First-principles data

Ni9Sn (P4/m, tetragonal), double counting: fixed, bands: pbesol, kelvin: 600; PBEsol+DMFT at 600 K with a fixed double counting; magnetic ions' share of the states at the poorer edge of the gap by DMFT, taken as 0 if there is no gap or a wide band sets it: 0.00 %
Ca3Ru2O7 (Cmc21), u: 4.4, double counting: following, bands: pbesol, kelvin: 600; PBEsol+DMFT at 600 K with U = 4.4 eV; magnetic ions' share of the states at the poorer edge of the gap by DMFT, taken as 0 if there is no gap or a wide band sets it: 0.00 %
alpha-cobalt metavanadate (C2/m, monoclinic); r²SCAN+DMFT at 600 K; magnetic ions' share of the states at the poorer edge of the gap by DMFT, taken as 0 if there is no gap or a wide band sets it: 4 %